First-principles data

* cubic Gd2MgZn [Fm-3m]: PBE total spin moment 15.02 μB/formula unit